Simulation summary

According to r²SCAN, Zr2TiSnO8 [P2] has a mean Bader charge (Zr) of 2.70 e, a mean Bader charge (Ti) of 2.38 e, a mean Bader charge (Sn) of 2.61 e and a mean Bader charge (O) of -1.30 e.